Computed values

Q: What does r²SCAN+rVV10 give for Cs3KPo2O6 (#164)?
A: The average electron effective mass is 1.30 m_e.

Task: estimate the r²SCAN+rVV10 result for SrMgSe2 (#166).
Answer: elastic shear modulus 32.1 GPa, modulus of elasticity in tension 80.8 GPa, Poisson's ratio (μ) 0.26, ρ 4.47 g/cc, bulk modulus B 55.7 GPa and universal elastic anisotropy index 0.07

Q: What does r²SCAN, of the electrons alone, at long wavelengths give for LaGeTaO6 (#149)?
A: The optical anisotropy Δn is 0.121 and the index of refraction (n) is 2.013.

Q: What does r²SCAN with HSE06 band edges give for Ti on Si's site in tetragonal SiS2 (I-42d)?
A: The (+/0) charge transition level above the VBM is 0.06 eV, the (+/0) charge transition level below the CBM is 4.15 eV, the (0/-) charge transition level above the VBM is 2.85 eV and the (0/-) charge transition level below the CBM is 1.36 eV.

Q: What does r2SCAN give for PtCu15Au4 (#123)?
A: The average Bader charge of Pt is -0.70 e, the average Bader charge of Cu is 0.20 e and the average Bader charge of Au is -0.58 e.

Task: estimate the HSE06 result for NbSbO5 (#15).
Answer: computed minimum direct energy gap 4.25 eV

Q: What does HSE06 give for Li2GeV2SiO10 (#6)?
A: The computed energy band gap is 3.68 eV.

Q: What does r2SCAN give for NaMgZnF6 (P42nm)?
A: The computed band gap in the semiconducting spin channel is 7.52 eV.

Task: estimate the r2SCAN result for CaBi2HfO6 (R3) (remark: signs depend on the cell's orientation).
Answer: SHG coefficient d31 6.97 pm/V, SHG coefficient d33 5.12 pm/V, SHG coefficient d22 2.75 pm/V and SHG coefficient d11 2.10 pm/V

Task: estimate the r2SCAN result for LiLa2RuO6 (#14).
Answer: hole mass 26° off [101] 2.8 m_e, mh* along b 4.3 m_e and hole mass 10° off [10−1] 7.4 m_e

Task: estimate the r2SCAN result for the gallium-gallium pair (Ga_Ge–Ga_Ge) in rutile GeO2.
Answer: binding energy Eb ((Ga_Ge–Ga_Ge)[2-] from Ga_Ge[-] + Ga_Ge[-], energy released on pairing) -0.37 eV

Task: estimate the r2SCAN result for Nb3Se4 (#12).
Answer: stiffness matrix element C44 58.2 GPa, stiffness matrix element C55 57.7 GPa, stiffness matrix element C66 53.7 GPa, stiffness matrix element C15 -4.9 GPa, stiffness matrix element C25 12.8 GPa and stiffness matrix element C35 17.8 GPa

Q: What does r²SCAN with HSE06 band edges give for niobium replacing titanium in SrTiSiO5 (#15) (remark: further charges may be stable)?
A: The emission FWHM at 300 K for hole capture in charge state 0 is 0.71 eV.

Q: What does r2SCAN give for Ba2Ag2Zn (#12)?
A: The optical reflectivity R at 450 nm is 58 %, the optical reflectivity R at 550 nm is 64 %, the optical reflectivity R at 633 nm is 66 % and the optical reflectivity R at 650 nm is 66 %.

Task: estimate the r²SCAN + spin-orbit coupling result for Ba3SnP3 (#14) (remark: The undoped crystal's own electrons and holes change the coefficient by 10 μV/K or more up to 10¹⁸ per cm³ at 900 K, and the second set's often at heavier doping and lower temperature too. Those values hang on the gap, and on giving electrons and holes the same relaxation time. r2SCAN usually makes a gap too narrow. HSE06 gives these bands a gap of 1.37 eV).
Answer: intrinsic electrical conductivity divided by the relaxation time at 600 K 0.00030 ×10¹⁸ per Ω m s and intrinsic electrical conductivity divided by the relaxation time at 900 K 0.015 ×10¹⁸ per Ω m s

Task: estimate the HSE06 result for Zn vacancy in Zn2SnSiN4 (Pmn21).
Answer: (-/2-) charge transition level above the VBM 1.24 eV and (-/2-) charge transition level below the CBM 1.31 eV

Task: estimate the r²SCAN+rVV10 result for C6H4CdN4S2 (P21/m).
Answer: stiffness matrix element C44 5.1 GPa, stiffness matrix element C55 6.6 GPa, stiffness matrix element C66 5.1 GPa, stiffness matrix element C15 2.1 GPa, stiffness matrix element C25 -3.4 GPa and stiffness matrix element C35 -1.0 GPa

Task: estimate the MS2 result for Sr2TeH2 (#139).
Answer: harmonic mean of the directional hole effective masses 0.643 m_e

Q: What does r²SCAN+rVV10 give for Mg2Si (#225)?
A: The compression modulus is 59 GPa.
Experiment gives it a bulk modulus of 55 GPa.

Task: estimate the EAM (force field) result for Co3Pt (I4/mmm).
Answer: compression modulus 195 GPa

Q: What does r2SCAN give for an isolated Zr impurity in ZrTa11Ge24 (#21)?
A: The dopant heat of solution ΔH_sol is -1.67 eV, the enthalpy of solution of the dopant at saturation is 0.37 eV, the change in supercell volume induced by a single dopant atom is 5.4 Å³ and the dopant–vacancy binding energy is -0.05 eV.

Q: What does r²SCAN+U give for Na3V(SO4)3 (P-1)?
A: The magnetic moment is 0.11 μB/atom.

Task: estimate the PBEsol result for Ag2CuZn (P4mm) (remark: without LO-TO splitting).
Answer: highest Γ-point phonon frequency 202 cm-1

Q: What does r²SCAN+rVV10 shifted to the HSE06 gap give for CsCuPo (#12)?
A: The index of refraction at 589 nm for light polarized 32° from the c-axis is 2.35, the refractive index nb at 589 nm is 3.06 and the n(589 nm) at 46° from the a axis is 3.10.